Simulation summary

We ran r²SCAN+U on triclinic Fe<sub>3</sub>SnV<sub>2</sub>(PO<sub>4</sub>)<sub>6</sub> [P1] and found that its density of states at the Fermi level is 0.25 per eV per atom. When Ti4TaC5 [I4/m] is calculated with DFT (r2SCAN), the density of states at the Fermi level is 0.20 per eV per atom.